1. rock-salt SnSe [Fm-3m]: DFT (r2SCAN) (remark: doubtful: the cell's symmetry or starting geometry may have kept it from a lower structure) volume of the unit cell (8 atoms) 217.8 Å³, volume per atom 27.22 Å³
2. rhombohedral LaTlK₂Br₆ [#146]: r2SCAN+rVV10 volume of the unit cell (hexagonal axes) 1172 Å³, number of formula units Z 3